Computed values

| compound | symmetry | theory | result |
|---|---|---|---|
| Al₃Ag | P4/mmm, no. 123 | DFT-LDA | unit-cell volume (Z = 1) 63.17 Å³; volume per atom 15.79 Å³ |
| Zn₄₁Hf₄Sc₁₈ | P3, no. 143 | r²SCAN | unit-cell volume (63 atoms) 1080 Å³ |